Simulation summary

Zr5ZnSb2 (zirconium zinc antimonide) in Pnma by r2SCAN+rVV10 -> volume 21.5 Å³ per atom